HSE06 with spin-orbit coupling where it matters, at 300 K predicts that Hg3V2O6 (P21/c) has a valence-band DOS effective mass m_d* from HSE06 of 3.07 m_0.
HSE06 with spin-orbit coupling where it matters, at 300 K predicts that rock-salt PbSe (Fm-3m) has a valence-band DOS effective mass m_d* from HSE06 of 0.16 m_0.